* CH2O2 (Pna21): DFT-PBE unit-cell volume 250.4 Å³, number of atoms in the cell 20
* Zr3N2 (P-3m1): DFT-r2SCAN unit-cell volume (5 atoms) 72.40 Å³, volume per atom 14.48 Å³
* WMoRhPt (Pmmm): DFT-r2SCAN unit-cell volume (Z = 1) 59.44 Å³, volume per atom 14.86 Å³
* B2 LaAg: DFT-HSE06 unit-cell volume (2 atoms) 56.72 Å³, volume per atom 28.36 Å³
* Mo2Ru4CuAl (R-3m): DFT-r2SCAN unit-cell volume (hexagonal axes) 332.5 Å³, number of atoms in the cell 24, volume per atom 13.85 Å³
* AuSe (C2/m): r²SCAN+D4 unit-cell volume 191.8 Å³, number of atoms in the cell 8
* HfO2 (Pca21): DFT-PBEsol unit-cell volume (Z = 4) 132.2 Å³, volume per atom 11.02 Å³
* 1T-TaS2 (P-3m1): DFT (LDA) unit-cell volume (Z = 1) 53.63 Å³
* NaYIn2F6 (Fm-3m): DFT-r2SCAN unit-cell volume (40 atoms) 682.8 Å³, volume per atom 17.07 Å³
* Mo2CSi (Pmn21): SevenNet-0 (machine-learned potential) unit-cell volume (Z = 2) 103.4 Å³
* CuTeF6 (Cc): r²SCAN+U unit-cell volume (32 atoms) 459.2 Å³
* SrNiTeO6 (P312): DFT (LDA) unit-cell volume (9 atoms) 114.2 Å³